We ran HSE06 on HfInSc2 (P4/mmm) and found that its volume of the conventional unit cell is 91.86 Å³ and its number of atoms in the cell is 4.
When Al2CTe (R3m) is calculated with rev-vdW-DF2, the volume of the conventional unit cell (hexagonal axes, 12 atoms) is 234.7 Å³.
We ran r2SCAN on HfF4 (C2/c) and found that its volume of the conventional unit cell (Z = 12) is 717.6 Å³.
We ran r2SCAN on BrCe2S5Sb (P21/c) and found that its volume of the conventional unit cell is 880.2 Å³ and its number of formula units Z is 4.
When BaCsI3 (Pm-3m) is calculated with TPSS, the volume of the conventional unit cell is 316.7 Å³, the number of formula units Z is 1 and the volume per atom is 63.34 Å³.
We ran PBE+D3(BJ) on S4SnV (P2/m) and found that its volume of the conventional unit cell is 116.9 Å³, its number of formula units Z is 1 and its volume per atom is 19.48 Å³.
We ran PBEsol on CoNi2Ga (P4/mmm) and found that its volume of the conventional unit cell is 44.07 Å³ and its number of formula units Z is 1.
We ran PBEsol on WBe2 (Fd-3m) and found that its volume of the conventional unit cell is 246.5 Å³ and its number of atoms in the cell is 24.